{"compound": "tetragonal V2O5P", "space_group": "I41/amd", "method": "r2SCAN", "net magnetic moment [μB/formula unit]": 5.00}